At the r²SCAN+rVV10 level, LiTe3Zr2 (space group #194) shows a volume of the unit cell (Z = 2) of 290.9 Å³ and a volume per atom of 24.24 Å³.

According to r²SCAN, Ba3GeAlSn2 (space group Imm2) has a volume of the unit cell of 491.1 Å³ and a number of formula units Z of 2.

At the optB88-vdW level, Cs2K2Se4Zr (space group #21) shows a volume of the unit cell (18 atoms) of 810.0 Å³.

According to LDA, rocksalt GeTe has a volume of the unit cell of 203.4 Å³ and a number of formula units Z of 4.

At the HSE level, BiLa2LiO6 (space group #14) shows a volume of the unit cell of 273.6 Å³, a number of formula units Z of 2 and a volume per atom of 13.68 Å³.

At the r²SCAN+D3(BJ) level, As2In5P3 (space group #160) shows a volume of the unit cell (hexagonal axes) of 793.1 Å³ and a number of formula units Z of 3.

According to SevenNet-0+D3(BJ) (machine-learned potential), cubic GaP has a volume of the unit cell of 161.1 Å³, a number of formula units Z of 4 and a volume per atom of 20.14 Å³.

According to GGA-PBEsol, bcc Mg has a volume of the unit cell (2 atoms) of 44.92 Å³.

According to r²SCAN, Au5Bi4Cu (space group #79) has a volume of the unit cell (20 atoms) of 452.2 Å³ and a volume per atom of 22.61 Å³.

According to r²SCAN+D3(BJ)+SOC, Ta3Ti3Ge2Si (space group P-62m) has a volume of the unit cell (9 atoms) of 142.0 Å³ and a volume per atom of 15.78 Å³.

According to r²SCAN, CuKTe2Zn (space group #119) has a volume of the unit cell (10 atoms) of 274.0 Å³.

At the PET-OMAD-S (machine-learned potential) level, Al2Cu2Pd3Pt (space group #42) shows a volume of the unit cell of 430.7 Å³, a number of formula units Z of 4 and a volume per atom of 13.46 Å³.